DFT results

At the DFT (r2SCAN) level, SrAgIn in Pnma shows an Im ε_inter at ħω = 0.5 eV of 41, an Im ε_inter at ħω = 0.75 eV of 40, an Im ε_inter at ħω = 1 eV of 39, an Im ε_inter at ħω = 1.25 eV of 31, an Im ε_inter at ħω = 1.5 eV of 27 and an Im ε_inter at ħω = 2 eV of 22.
At the DFT (r2SCAN) level, Ti2Nb4Ga3C3 in C2/c shows a Ti-site Vzz of 1.02 ×10²¹ V/m², a titanium electric field gradient (EFG) asymmetry parameter of 0.39, a magnitude of the Ti quadrupole coupling constant of 6.09 MHz and a max. NQR freq. (Ti) of 1.28 MHz.
At the DFT (r2SCAN) level, the Mg-Pt-In compound Mg2Pt4In3 in Cmce shows a width of the hyperbolic region of 0.00 eV and a mean imaginary part of the interband dielectric function from 800 to 2500 nm of 47.
According to r2SCAN+rVV10, In4Se3S in P6_3mc (temp. 600 K) has a cutoff frequency for 50% of the phonon heat transport in 100 nm grains of 49 cm-1 and a cutoff frequency for 90% of the phonon heat transport in 100 nm grains of 83 cm-1.